Simulation summary

SrSnV2O8 (C2/c)
functional: DFT-r2SCAN
B/G ratio: 1.84
vl: 5.12 km s⁻¹
sound velocity vT (shear mode): 2.88 km s⁻¹
average elastic wave velocity vm: 3.20 km s⁻¹
θ_Debye: 388 K
κL,min: 1.0 W/mK

monoclinic Fe2V2O7 (C2/m, monoclinic)
functional: r2SCAN+U
B/G ratio: 3.47
vl: 6.38 km s⁻¹
sound velocity vT (shear mode): 2.91 km s⁻¹
average elastic wave velocity vm: 3.28 km s⁻¹
θ_Debye: 423 K
κL,min: 1.3 W/mK

orthorhombic Ba2SnSe3F2 (Pnma, orthorhombic)
functional: r2SCAN+rVV10
B/G ratio: 1.86
vl: 3.69 km s⁻¹
sound velocity vT (shear mode): 2.06 km s⁻¹
average elastic wave velocity vm: 2.30 km s⁻¹
θ_Debye: 233 K
κL,min: 0.50 W/mK

Mg4CuGa5 (I4)
functional: DFT-r2SCAN
remark: metallic, and in good metals electrons carry most of the heat
B/G ratio: 2.67
vl: 4.28 km s⁻¹
sound velocity vT (shear mode): 2.14 km s⁻¹
average elastic wave velocity vm: 2.40 km s⁻¹
θ_Debye: 267 K
κL,min: 0.67 W/mK

Ca3Ag2In9 (Immm)
functional: DFT-r2SCAN
remark: metallic, and in good metals electrons carry most of the heat
B/G ratio: 2.09
vl: 3.58 km s⁻¹
sound velocity vT (shear mode): 1.93 km s⁻¹
average elastic wave velocity vm: 2.16 km s⁻¹
θ_Debye: 220 K
κL,min: 0.49 W/mK

La6Bi3Te2Se (C2/m)
functional: r2SCAN+rVV10
remark: metallic, and in good metals electrons carry most of the heat
B/G ratio: 1.85
vl: 3.72 km s⁻¹
sound velocity vT (shear mode): 2.08 km s⁻¹
average elastic wave velocity vm: 2.32 km s⁻¹
θ_Debye: 213 K
κL,min: 0.42 W/mK

tetragonal BaMg2Al2 (I4/mmm, tetragonal)
functional: DFT-r2SCAN
remark: metallic, and in good metals electrons carry most of the heat
B/G ratio: 1.37
vl: 5.18 km s⁻¹
sound velocity vT (shear mode): 3.15 km s⁻¹
average elastic wave velocity vm: 3.48 km s⁻¹
θ_Debye: 343 K
κL,min: 0.70 W/mK

hexagonal Sm3NiGaS7 (P6_3, hexagonal)
functional: DFT-r2SCAN
B/G ratio: 1.88
vl: 4.62 km s⁻¹
sound velocity vT (shear mode): 2.58 km s⁻¹
average elastic wave velocity vm: 2.87 km s⁻¹
θ_Debye: 309 K
κL,min: 0.71 W/mK

hexagonal Y2TiIr3 (P6_3/mmc, hexagonal)
functional: DFT-r2SCAN
remark: metallic, and in good metals electrons carry most of the heat
B/G ratio: 2.88
vl: 4.57 km s⁻¹
sound velocity vT (shear mode): 2.23 km s⁻¹
average elastic wave velocity vm: 2.50 km s⁻¹
θ_Debye: 283 K
κL,min: 0.72 W/mK

orthorhombic CaCuMg14O16 (Pmmm, orthorhombic)
functional: DFT-r2SCAN
B/G ratio: 1.36
vl: 9.21 km s⁻¹
sound velocity vT (shear mode): 5.62 km s⁻¹
average elastic wave velocity vm: 6.20 km s⁻¹
θ_Debye: 868 K
κL,min: 2.5 W/mK

YAg2O4 (C2/c)
functional: DFT-r2SCAN
B/G ratio: 2.77
vl: 5.67 km s⁻¹
sound velocity vT (shear mode): 2.80 km s⁻¹
average elastic wave velocity vm: 3.14 km s⁻¹
θ_Debye: 402 K
κL,min: 1.2 W/mK

tetragonal LiThF5 (I4_1/a, tetragonal)
functional: DFT-r2SCAN
B/G ratio: 2.06
vl: 4.80 km s⁻¹
sound velocity vT (shear mode): 2.61 km s⁻¹
average elastic wave velocity vm: 2.91 km s⁻¹
θ_Debye: 364 K
κL,min: 0.99 W/mK

tetragonal Ca2Ni4Ge3Si (P-4m2, tetragonal)
functional: DFT-r2SCAN
remark: metallic, and in good metals electrons carry most of the heat
B/G ratio: 2.35
vl: 5.39 km s⁻¹
sound velocity vT (shear mode): 2.81 km s⁻¹
average elastic wave velocity vm: 3.14 km s⁻¹
θ_Debye: 373 K
κL,min: 0.97 W/mK

CaY2Zn4Si4 (Immm)
functional: DFT-r2SCAN
remark: metallic, and in good metals electrons carry most of the heat
B/G ratio: 1.54
vl: 5.79 km s⁻¹
sound velocity vT (shear mode): 3.42 km s⁻¹
average elastic wave velocity vm: 3.79 km s⁻¹
θ_Debye: 425 K
κL,min: 1.0 W/mK

Pd5Zn2In (I4/mmm)
functional: DFT-r2SCAN
remark: metallic, and in good metals electrons carry most of the heat
B/G ratio: 2.87
vl: 4.66 km s⁻¹
sound velocity vT (shear mode): 2.27 km s⁻¹
average elastic wave velocity vm: 2.55 km s⁻¹
θ_Debye: 309 K
κL,min: 0.84 W/mK

hexagonal MgMn6P4 (P-6m2, hexagonal)
functional: DFT-r2SCAN
remark: metallic, and in good metals electrons carry most of the heat
B/G ratio: 1.34
vl: 6.44 km s⁻¹
sound velocity vT (shear mode): 3.94 km s⁻¹
average elastic wave velocity vm: 4.35 km s⁻¹
θ_Debye: 553 K
κL,min: 1.5 W/mK

tetragonal Zn3MnSe4 (I-42m, tetragonal)
functional: DFT-r2SCAN
B/G ratio: 2.48
vl: 4.34 km s⁻¹
sound velocity vT (shear mode): 2.23 km s⁻¹
average elastic wave velocity vm: 2.49 km s⁻¹
θ_Debye: 260 K
κL,min: 0.60 W/mK

monoclinic Sc2WMn3 (C2/m, monoclinic)
functional: DFT-r2SCAN
remark: metallic, and in good metals electrons carry most of the heat
B/G ratio: 1.57
vl: 4.51 km s⁻¹
sound velocity vT (shear mode): 2.65 km s⁻¹
average elastic wave velocity vm: 2.93 km s⁻¹
θ_Debye: 341 K
κL,min: 0.83 W/mK

monoclinic RbMn(CN)3 (P2_1/c, monoclinic)
functional: DFT-r2SCAN
B/G ratio: 2.30
vl: 3.99 km s⁻¹
sound velocity vT (shear mode): 2.09 km s⁻¹
average elastic wave velocity vm: 2.34 km s⁻¹
θ_Debye: 272 K
κL,min: 0.70 W/mK

tetragonal ordered Ba0.2Sr0.8Mg (P4/mmm, tetragonal)
functional: DFT-r2SCAN
remark: metallic, and in good metals electrons carry most of the heat
B/G ratio: 1.71
vl: 3.61 km s⁻¹
sound velocity vT (shear mode): 2.07 km s⁻¹
average elastic wave velocity vm: 2.30 km s⁻¹
θ_Debye: 204 K
κL,min: 0.38 W/mK

Ta4AuC3 (P63/mmc)
functional: DFT-r2SCAN
remark: metallic, and in good metals electrons carry most of the heat
B/G ratio: 2.23
vl: 5.31 km s⁻¹
sound velocity vT (shear mode): 2.81 km s⁻¹
average elastic wave velocity vm: 3.14 km s⁻¹
θ_Debye: 399 K
κL,min: 1.1 W/mK

monoclinic C4H8N10O4 (P2_1/c, monoclinic)
functional: r2SCAN+rVV10
B/G ratio: 2.06
vl: 4.69 km s⁻¹
sound velocity vT (shear mode): 2.55 km s⁻¹
average elastic wave velocity vm: 2.84 km s⁻¹
θ_Debye: 402 K
κL,min: 1.2 W/mK

tetragonal YFeRuGe2 (I-4m2, tetragonal)
functional: DFT-r2SCAN
remark: metallic, and in good metals electrons carry most of the heat
B/G ratio: 2.27
vl: 5.28 km s⁻¹
sound velocity vT (shear mode): 2.78 km s⁻¹
average elastic wave velocity vm: 3.11 km s⁻¹
θ_Debye: 360 K
κL,min: 0.91 W/mK

tetragonal La4YIn5 (P4/mmm, tetragonal)
functional: DFT-r2SCAN
remark: metallic, and in good metals electrons carry most of the heat
B/G ratio: 2.32
vl: 3.53 km s⁻¹
sound velocity vT (shear mode): 1.84 km s⁻¹
average elastic wave velocity vm: 2.06 km s⁻¹
θ_Debye: 197 K
κL,min: 0.42 W/mK